| Crystal | Symmetry | Functional | Energy of mixing from YPtSb and LuPtSb in the F-43m structure [meV/atom] |
|---|---|---|---|
| tetragonal YLuPt2Sb2 | P-4m2 | DFT (LDA) | 1.002 |